Simulation summary

compound	symmetry	case	theory	result
C9H8BrNO	P-1	-	r2SCAN+D3(BJ)	min. optical phonon freq. at Γ (imag. as negative) 45.38 1/cm
Y4PtTe3	Cmmm	-	r2SCAN+rVV10	interband ε_2 averaged over 800–2500 nm 15
Na2CuPdF8	No. 65	-	r²SCAN	enthalpy of formation -2.1 eV/atom
Sr6In2N	Fm-3m	-	r²SCAN	ε_2^inter(0.5 eV) 15; ε_2^inter(0.75 eV) 4.3; ε_2^inter(1 eV) 2.8; ε_2^inter(1.25 eV) 6.0; ε_2^inter(1.5 eV) 11; ε_2^inter(2 eV) 12
CaAg(SeO4)2	No. 12	-	r²SCAN	calculated direct band gap 0.78 eV
Pu(BH4)2	No. 166	-	r²SCAN	enthalpy of formation -0.3 eV/atom
Mn2FeCr3O8	No. 166	transition: Néel	HSE06 fit to orders	Curie–Weiss temperature Θ_CW from a spin-model fit to HSE06 energies of magnetic orders -447 K
Cd3GeBr8	No. 166	-	r2SCAN+rVV10 shifted to the HSE06 gap	photon energy hν at the 1 per micron onset of direct absorption 4.14 eV; calculated onset–gap separation (E_onset − E_gap) 0.99 eV; photon energy hν at the 10 per micron onset of direct absorption 4.22 eV; α_dir(589 nm) 0.00 per μm; ideal solar cell efficiency for a 0.5 μm thick absorber with direct absorption only 0.0 %